Calculated properties

With r2SCAN+rVV10, we obtain for a PaOBr3 (001)/RbDyS2 (10-14) junction a work per unit area to separate the interface into two free surfaces of 0.198 J m⁻², a minimum distance across the interface d_min of 3.15 Å and an interfacial dipole of 0.553 eV.
Calculations on Fm-3m CoSi2(111) on P21/c HfO2(10-1) with r2SCAN+rVV10 (remark: this method failed a lab check: work of separation) yield a work per unit area to separate the interface into two free surfaces of 1.43 J m⁻².
Calculations on Fm-3m SrF2(111) on P21 HfZrO4(001) [ferroelectric hafnia (100)] with r2SCAN+rVV10 yield a work per unit area to separate the interface into two free surfaces of 1.31 J m⁻², a minimum distance across the interface d_min of 2.16 Å and an interfacial dipole of -1.92 eV.
Calculations on Ni (001) bonded to CdF2 (111) (fluorite type) with r2SCAN+rVV10 (remark: this method failed a lab check: a work of adhesion's change between two substrates) yield a reversible work per unit area to separate the interface into two free surfaces of 1.05 J m⁻², a work of adhesion (capped at twice the metal surface energy) of 1.05 J m⁻² and a Young's contact angle of 130 degrees.